Calculated properties

Formula  Space group  Method  Result
CaV4O9  P4/n  r2SCAN+U  percent change in lattice parameter a per 1% change in volume 0.09; percentage lattice strain Δc/c at 1% volume dilatation 0.82
Ba3(BO3)(PO4)  P6_3mc, No. 186  r2SCAN  percent change in lattice parameter a per 1% change in volume 0.33; percentage lattice strain Δc/c at 1% volume dilatation 0.35
KGd(CO3)2  C2/c, No. 15  r2SCAN  percent change in lattice parameter a per 1% change in volume 0.17; percentage b-axis strain at 1% volumetric strain 0.24; percentage lattice strain Δc/c at 1% volume dilatation 0.56
SrBi2O4  C2/m  r2SCAN+rVV10  percent change in lattice parameter a per 1% change in volume 0.36; percentage b-axis strain at 1% volumetric strain 0.07; percentage lattice strain Δc/c at 1% volume dilatation 0.60
YbZn2P2  P-3m1, No. 164  r2SCAN  percent change in lattice parameter a per 1% change in volume 0.30; percentage lattice strain Δc/c at 1% volume dilatation 0.40
Sr6ScAl(BO3)6  R-3  r2SCAN  percent change in lattice parameter a per 1% change in volume 0.40; percentage lattice strain Δc/c at 1% volume dilatation 0.20
GeAs2Se4  R-3m, No. 166  r2SCAN+rVV10  percent change in lattice parameter a per 1% change in volume 0.15; percentage lattice strain Δc/c at 1% volume dilatation 0.70
SrPt(BO3)2  R-3  r2SCAN  percent change in lattice parameter a per 1% change in volume 0.18; percentage lattice strain Δc/c at 1% volume dilatation 0.65
Bi3InO7  C222_1, No. 20  r2SCAN  percent change in lattice parameter a per 1% change in volume 0.26; percentage b-axis strain at 1% volumetric strain 0.39; percentage lattice strain Δc/c at 1% volume dilatation 0.35
YNiIn2  Cmcm, No. 63  r2SCAN  percent change in lattice parameter a per 1% change in volume 0.26; percentage b-axis strain at 1% volumetric strain 0.41; percentage lattice strain Δc/c at 1% volume dilatation 0.33
Nd2MgSnO6  P21/c  r2SCAN  percent change in lattice parameter a per 1% change in volume 0.29; percentage b-axis strain at 1% volumetric strain 0.35; percentage lattice strain Δc/c at 1% volume dilatation 0.34
LaNi2B2C (lanthanum nickel borocarbide)  I4/mmm, No. 139  r2SCAN  percent change in lattice parameter a per 1% change in volume 0.31; percentage lattice strain Δc/c at 1% volume dilatation 0.38
Ti6Ga2C  P4/mmm  r2SCAN  percent change in lattice parameter a per 1% change in volume 0.30; percentage lattice strain Δc/c at 1% volume dilatation 0.40
Y3Ag2Al7  R-3m, No. 166  r2SCAN  percent change in lattice parameter a per 1% change in volume 0.35; percentage lattice strain Δc/c at 1% volume dilatation 0.30
Mn3C  Pnma  r2SCAN  percent change in lattice parameter a per 1% change in volume 0.29; percentage b-axis strain at 1% volumetric strain 0.41; percentage lattice strain Δc/c at 1% volume dilatation 0.30
CaBi2O6  P-31m, No. 162  r2SCAN  percent change in lattice parameter a per 1% change in volume 0.14; percentage lattice strain Δc/c at 1% volume dilatation 0.72
Sr3SiO  Pnma  r2SCAN+rVV10  percent change in lattice parameter a per 1% change in volume 0.38; percentage b-axis strain at 1% volumetric strain 0.34; percentage lattice strain Δc/c at 1% volume dilatation 0.29
ScAu4  I4/m, No. 87  r2SCAN  percent change in lattice parameter a per 1% change in volume 0.36; percentage lattice strain Δc/c at 1% volume dilatation 0.28
HfGeS  P4/nmm, No. 129  r2SCAN  percent change in lattice parameter a per 1% change in volume 0.33; percentage lattice strain Δc/c at 1% volume dilatation 0.33
BiO2 (dibismuth tetroxide)  C2/c, No. 15  r2SCAN  percent change in lattice parameter a per 1% change in volume 0.22; percentage b-axis strain at 1% volumetric strain 0.12; percentage lattice strain Δc/c at 1% volume dilatation 0.45
HgCdTe2  P-4m2, No. 115  r2SCAN+rVV10  percent change in lattice parameter a per 1% change in volume 0.33; percentage lattice strain Δc/c at 1% volume dilatation 0.33
Ca2PO3N  Pnma, No. 62  r2SCAN  percent change in lattice parameter a per 1% change in volume 0.29; percentage b-axis strain at 1% volumetric strain 0.42; percentage lattice strain Δc/c at 1% volume dilatation 0.29
chalcopyrite silver indium disulfide  I-42d, No. 122  r2SCAN  percent change in lattice parameter a per 1% change in volume 0.33; percentage lattice strain Δc/c at 1% volume dilatation 0.35
Pt2Al  Pnma, No. 62  r2SCAN  percent change in lattice parameter a per 1% change in volume 0.37; percentage b-axis strain at 1% volumetric strain 0.27; percentage lattice strain Δc/c at 1% volume dilatation 0.36